We ran r²SCAN on MgGaCl$_{3}$ [R3c] and found that its formation energy is -1.55 eV atom⁻¹. When ZrW2CrC4 [R3m] is calculated with r²SCAN, the formation energy is -0.14 eV atom⁻¹. We ran r²SCAN on ZnS2O7 [P-1] and found that its formation energy is -1.44 eV atom⁻¹. When KAg$_{3}$Te$_{2}$ [C2/m] is calculated with r2SCAN+rVV10, the formation energy is -0.44 eV atom⁻¹. We ran LDA on TiAuB [P-3m1] (remark: doubtful: it includes the strain energy of another functional's geometry) and found that its formation energy is -0.69 eV atom⁻¹. When a random alloy of Y1.8Sc0.2Si2O7 [C2/m] is calculated with r²SCAN, the formation energy is -3.50 eV atom⁻¹. We ran r2SCAN+U on Li$_{3}$Ni$_{2}$OsO$_{6}$ [C2/m] and found that its formation energy is -1.66 eV atom⁻¹. When CaAlCuS3 [Cmcm] is calculated with r²SCAN, the formation energy is -1.28 eV atom⁻¹. We ran r²SCAN on ErAc$_{2}$ScO$_{6}$ [P2$_{1}$/c] and found that its formation energy is -3.81 eV atom⁻¹. We ran r²SCAN on Sr$_{2}$Pd$_{3}$Zn$_{6}$ [P$\bar{6}$2m] and found that its formation energy is -0.43 eV atom⁻¹. We ran MACE-MPA-0 (machine-learned potential) on Pb$_{2}$Sn$_{2}$ZnS$_{5}$ [R3m] (remark: doubtful: it relaxed to a cell whose proportions differ from the given one's by over 8%) and found that its formation energy is -0.44 eV atom⁻¹. When La$_{5}$CoGa [C2/c] is calculated with r²SCAN, the formation energy is -0.15 eV atom⁻¹. We ran SevenNet-0 (machine-learned potential) on CePtNi3Pd [Imma] and found that its formation energy is -0.47 eV atom⁻¹. We ran LAK on NiAs$_{2}$ (nickel diarsenide) [C2/c] and found that its formation energy is -0.14 eV atom⁻¹. We ran r²SCAN on Eu$_{6}$Pt$_{2}$Au [P$\bar{3}$1m] and found that its formation energy is -0.73 eV atom⁻¹. When Y$_{3}$FeNi$_{2}$ [P4/mmm] is calculated with r²SCAN, the formation energy is -0.06 eV atom⁻¹.